Simulation summary

Q: What does r2SCAN+U give for CaCrO(AsO4) in C2/c?
A: The net magnetic moment is 0.00 μB per formula unit.

Q: What does v2-sregTM give for chromium sulfide chloride in Pmmn?
A: The net magnetic moment is 3.0 μB per formula unit.

Task: estimate the DFT-r2SCAN result for Fe7Co in Immm.
Answer: net magnetic moment 20.28 μB per formula unit

Q: What does DFT-PBEsol give for NbV2TiO8 in Pm (remark: another spin order may be lower)?
A: The net magnetic moment is 2.57 μB per formula unit.

Q: What does DFT-r2SCAN give for calcium carbonate in P-1?
A: The net magnetic moment is 0.00 μB per formula unit.

Task: estimate the DFT-PBEsol result for Sn2GaFe5 in I4/mmm (remark: another spin order may be lower).
Answer: net magnetic moment 7.56 μB per formula unit

Task: estimate the DFT-r2SCAN result for Be12Ti4Zr5Te3 in P-62m.
Answer: net magnetic moment 0.00 μB per formula unit

Task: estimate the DFT-PBE result for Cr2PI in Pmn21.
Answer: net magnetic moment 0.01 μB per formula unit

Q: What does DFT-r2SCAN give for Ag2InAlTe4 in Pc?
A: The net magnetic moment is 0.00 μB per formula unit.

Q: What does r2SCAN+U give for PdCoBi2O6 in P21/c?
A: The net magnetic moment is 0.00 μB per formula unit.

Q: What does DFT-r2SCAN give for In2HgSe2 in P-6m2?
A: The net magnetic moment is 0.00 μB per formula unit.

Q: What does r2SCAN+rVV10 give for HoMnPS in P-1 (remark: 4f moments left out)?
A: The net magnetic moment is 0.00 μB per formula unit.

Q: What does DFT-r2SCAN give for FeMnAs in F-43m (remark: doubtful)?
A: The net magnetic moment is 2.00 μB per formula unit.

Task: estimate the DFT-r2SCAN result for cubic perovskite AuCsCl3.
Answer: net magnetic moment 0.00 μB per formula unit

Task: estimate the DFT-HSE06 result for FeNiS2 in P-4m2 (remark: another spin order may be lower).
Answer: net magnetic moment 1.0 μB per formula unit

Q: What does r2SCAN+U give for SrCrF5 in C2/c?
A: The net magnetic moment is 0.00 μB per formula unit.

Q: What does DFT-r2SCAN give for Bi2BaO6 in P-31m?
A: The net magnetic moment is 0.00 μB per formula unit.

Q: What does r2SCAN+U+rVV10 give for SnCoF7 in P21?
A: The net magnetic moment is 0.00 μB per formula unit.

Task: estimate the DFT-r2SCAN result for Mn2NF in R-3m (remark: not the ground state).
Answer: net magnetic moment 9.47 μB per formula unit

Q: What does r2SCAN+U give for Na4FeO3 in P21/c?
A: The net magnetic moment is 0.00 μB per formula unit.

Q: What does PBE+U give for tephroite (manganese orthosilicate) (remark: in its own antiferromagnetic order)?
A: The net magnetic moment is 0.00 μB per formula unit.

Q: What does r2SCAN+rVV10 give for zinc metavanadate in P42/mnm?
A: The net magnetic moment is 0.00 μB per formula unit.

Q: What does r2SCANh give for Ni2ZrAl in Fm-3m?
A: The net magnetic moment is 0.90 μB per formula unit.

Q: What does DFT-r2SCAN give for CuCa2As2 in P63/mmc?
A: The net magnetic moment is 0.00 μB per formula unit.